1. rhombohedral beryllium nitride (Be3N2) (space group R3m), temperature: 300, bands: hse06, carriers: electrons, doping: 19: AMSET without the carriers' screening of phonons (r2SCAN's bands fitted to HSE06's, with spin-orbit coupling) electron mobility at 300 K (AMSET) 569 cm²/(V s), electron mobility μ_e at 300 K along the second-highest-mobility axis (AMSET) 540 cm²/(V s), relative contribution of polar optical phonons to electron scattering in the pure crystal at 300 K 59 %, polar optical phonon scattering rate of electrons in the pure crystal at 300 K 5.5 per ps, μ_n from AMSET at 300 K and 10¹⁹ electrons/cm³ 210 cm²/(V s), n-type electrical conductivity from AMSET at a carrier density of 10¹⁹ cm⁻³ and T = 300 K 336 S/cm